Y₈As₃PS₄ in R3̄m, no. 166; r2SCAN meta-GGA; ε2^inter(0.5 eV) 5.6; ε2^inter(0.75 eV) 2.6; ε2^inter(1 eV) 1.3; ε2^inter(1.25 eV) 0.70; ε2^inter(1.5 eV) 0.47; ε2^inter(2 eV) 0.69
intermetallic TbOsGa₃ in Pm3̄m, no. 221; r2SCAN meta-GGA; ε2^inter(0.5 eV) 42; ε2^inter(0.75 eV) 24; ε2^inter(1 eV) 17; ε2^inter(1.25 eV) 16; ε2^inter(1.5 eV) 18; ε2^inter(2 eV) 22
Rb₂Po₅ in C2/m, no. 12; r2SCAN+rVV10; ε2^inter(0.5 eV) 27; ε2^inter(0.75 eV) 20; ε2^inter(1 eV) 12; ε2^inter(1.25 eV) 7.8; ε2^inter(1.5 eV) 7.6; ε2^inter(2 eV) 15
La2TiRh4As3 in P-4m2; r2SCAN meta-GGA; ε2^inter(0.5 eV) 45; ε2^inter(0.75 eV) 26; ε2^inter(1 eV) 20; ε2^inter(1.25 eV) 20; ε2^inter(1.5 eV) 17; ε2^inter(2 eV) 17
CaSn₂Sb (calcium tin antimonide) in P4/mmm, no. 123; r2SCAN+rVV10; ε2^inter(3 eV) 8.4; ε2^inter(5 eV) 5.3
intermetallic Ni₃Pd₂In₈ in Cmmm, no. 65; r2SCAN meta-GGA; ε2^inter(3 eV) 13; ε2^inter(5 eV) 6.1
intermetallic Sc₂NiRh in Fm3̄m, no. 225; r2SCAN meta-GGA; ε2^inter(3 eV) 8.4; ε2^inter(5 eV) 10
intermetallic CaPd₅Bi₂ in Immm, no. 71; r2SCAN meta-GGA; ε2^inter(3 eV) 11; ε2^inter(5 eV) 6.8